Ba2LuCmO6 [Fm-3m] by r²SCAN => ΔE_hull 10 meV/atom, atomization energy per atom 6.01 eV per atom, density of states at the Fermi energy 0.31 per eV per atom, band-structure Sommerfeld coefficient γ_band 0.88 ×10⁻⁴ k_B/K per atom, crystal density 8.20 g/cm^3, net magnetic moment 5 μB per formula unit
La2MgCSb [P4/mmm] by r²SCAN => ΔE_hull 114 meV/atom, atomization energy per atom 4.59 eV per atom, density of states at the Fermi energy 0.38 per eV per atom, band-structure Sommerfeld coefficient γ_band 4.45 mJ/(mol K²), crystal density 5.82 g/cm^3, formation energy with SOC -0.649 eV per atom
CoNi2Si6 [P-3m1] by PBEsol+DMFT => Sommerfeld parameter γ 3.501 mJ/(mol K²)
CaCuIn5 [P4/mmm] by r2SCAN, harmonic, at constant volume => CV(298 K) from r2SCAN harmonic phonons 170.1 J/(mol K)
Zr6Bi2P [P-62m] by r²SCAN => ΔE_hull 0.0 meV/atom, atomization energy per atom 5.38 eV per atom, density of states at the Fermi energy 0.71 per eV per atom, band-structure Sommerfeld coefficient γ_band 15.12 mJ/(mol K²), crystal density 8.31 g/cm^3, formation energy with SOC -0.681 eV per atom
TiTa [P4/nmm] by r²SCAN => ΔE_hull 76 meV/atom, atomization energy per atom 6.25 eV per atom, density of states at the Fermi energy 1.25 per eV per atom, band-structure Sommerfeld coefficient γ_band 5.88 mJ/(mol K²), crystal density 10.66 g/cm^3, formation energy with SOC 0.067 eV per atom
Pd6AgAu3In2 [Cm] by PBEsol+DMFT => Sommerfeld parameter γ 6.97 mJ/(mol K²)
Pt2AsO6 [P4_2/mnm] by r²SCAN => ΔE_hull 76 meV/atom, atomization energy per atom 4.24 eV per atom, density of states at the Fermi energy 0.16 per eV per atom, band-structure Sommerfeld coefficient γ_band 3.33 mJ/(mol K²), crystal density 9.65 g/cm^3, formation energy with SOC -0.782 eV per atom
Rb6IBr5 [C2/m] by r2SCAN+rVV10 => phonon entropy Sph(50 K) 157 J/(mol K), phonon entropy Sph(100 K) 329 J/(mol K), phonon entropy Sph(200 K) 526 J/(mol K), phonon entropy Sph(298 K) 643 J/(mol K), phonon entropy Sph(600 K) 851 J/(mol K), phonon entropy Sph(1000 K) 1003 J/(mol K)
ErCu3O2(SeO3)2Cl francisite by r²SCAN => heat capacity Cv at 50 K 72 J/(mol K), heat capacity Cv at 100 K 148 J/(mol K), heat capacity Cv at 200 K 242 J/(mol K), heat capacity Cv at 298 K 292 J/(mol K), heat capacity Cv at 600 K 348 J/(mol K), heat capacity Cv at 1000 K 364 J/(mol K)
C3H9AlO9 [R-3] by r2SCAN+rVV10 => heat capacity Cv at 50 K 46 J/(mol K), heat capacity Cv at 100 K 112 J/(mol K), heat capacity Cv at 200 K 194 J/(mol K), heat capacity Cv at 298 K 249 J/(mol K), heat capacity Cv at 600 K 363 J/(mol K), heat capacity Cv at 1000 K 440 J/(mol K)
Ba2Zn3AlGe4 [P-4m2] by r²SCAN => ΔE_hull 19 meV/atom, atomization energy per atom 3.20 eV per atom, density of states at the Fermi energy 0.16 per eV per atom, band-structure Sommerfeld coefficient γ_band 3.9 mJ/(mol K²), crystal density 6.00 g/cm^3
VSnS2Se2 [P2/m] by PBEsol+DMFT => Sommerfeld parameter γ 14.934 mJ/(mol K²)
Ag9In4:Zn,Bi (7 Zn_Ag per 36 Ag sites, 2 Bi_In per 16 In sites) by r²SCAN (remark: it fails the test of stability) => volume change on formation from the elements -5.36 %, formation enthalpy -0.0082 eV/atom, energy above the convex hull of competing phases 0.0407 eV/atom
SrIrInGa [R3m] by r²SCAN => ΔE_hull 135 meV/atom, atomization energy per atom 4.06 eV per atom, density of states at the Fermi energy 0.35 per eV per atom, band-structure Sommerfeld coefficient γ_band 3.24 mJ/(mol K²), crystal density 7.96 g/cm^3, formation energy with SOC -0.513 eV per atom
Sc3Co2Pd [P4/mmm], (110) surface, 6.7 Å film by PBEsol+DMFT => Sommerfeld parameter γ 17.982 mJ/(mol K²)
Pd6Al5 [Immm] by PET-MAD, by thermodynamic integration => melting temperature from a universal interatomic potential 1073 K, heat of fusion by a universal potential 81 kJ/mol, volume change on melting (universal potential) -0.2 %
Hf2Mo2C3 [C2/m] by PBEsol+DMFT => Sommerfeld parameter γ 7.434 mJ/(mol K²)
cuprite cuprous oxide (Cu2O) by r²SCAN => heat capacity Cv at 50 K 26.7 J/(mol K), heat capacity Cv at 100 K 40.5 J/(mol K), heat capacity Cv at 200 K 53.4 J/(mol K), heat capacity Cv at 298 K 61.5 J/(mol K), heat capacity Cv at 600 K 70.5 J/(mol K), heat capacity Cv at 1000 K 73.2 J/(mol K) [lab value: heat capacity 63.64 J/(mol K) (cuprite, 298 K)]
MnSbO [P4/nmm] by r2SCAN+rVV10 => ΔE_hull 142 meV/atom, atomization energy per atom 4.18 eV per atom, density of states at the Fermi energy 0.26 per eV per atom, band-structure Sommerfeld coefficient γ_band 1.83 mJ/(mol K²), crystal density 5.50 g/cm^3, formation energy with SOC -1.149 eV per atom
amorphous P15Si5Te50S30 by r2SCAN+rVV10 (remark: a learned potential made the glass; the alloy has partly unmixed) => S_vib at T = 300 K 4.80 k_B per atom, vibrational zero-point energy 33.1 meV/atom
CdI2-type manganese(II) iodide (MnI2) by r2SCAN+U+rVV10 => phonon entropy Sph(50 K) 27.3 J/(mol K), phonon entropy Sph(100 K) 64.5 J/(mol K), phonon entropy Sph(200 K) 111.6 J/(mol K), phonon entropy Sph(298 K) 140.4 J/(mol K), phonon entropy Sph(600 K) 192.0 J/(mol K), phonon entropy Sph(1000 K) 230.1 J/(mol K)
SrIrPdGa2 [I-4m2] by r²SCAN => ΔE_hull 30 meV/atom, atomization energy per atom 4.43 eV per atom, density of states at the Fermi energy 0.42 per eV per atom, band-structure Sommerfeld coefficient γ_band 5.00 mJ/(mol K²), crystal density 8.98 g/cm^3, formation energy with SOC -0.684 eV per atom
amorphous La54Hf46 oxynitride with 15% N by r2SCAN+rVV10 (remark: a learned potential made the glass) => S_vib at T = 300 K 2.89 k_B per atom, vibrational zero-point energy 57.0 meV/atom